Simulation summary

In experiments on unstrained PdTe2 (C6, P-3m1), the band gap is 0 eV (a metal, no gap). According to HSE06, trigonal PdTe2 (space group P-3m1) (-1% uniaxial strain along [11-20]) has a calculated band gap Eg of 0.00 eV. According to r²SCAN+rVV10, tetragonal Bi2Ca2Ba2Se (space group I4/mmm) has a formation energy relative to the convex hull of 34 meV/atom, an E_coh per atom of 3.84 eV atom⁻¹, a mass density of 5.36 g/cm3 and a SOC-corrected formation energy of -1.442 eV atom⁻¹. According to PBEsol, the (190) surface of Zr3O (space group Cmc21) has a γ_surf of 1.93 J m⁻². According to r2SCAN, tetragonal Ir2NiCo (space group I-4m2) has a Drude plasma frequency of 3.27 eV, a √⟨v_F²⟩ of 2.74 ×10⁵ m/s, a product of resistivity and mean free path of 13.6 ×10⁻¹⁶ Ω m², a lowest free-carrier plasma energy of 3.02 eV, a maximum Drude plasma frequency of 3.39 eV and a product of bulk resistivity and mean free path (ρ0λ) along the optimal axis of 13.1 ×10⁻¹⁶ Ω m².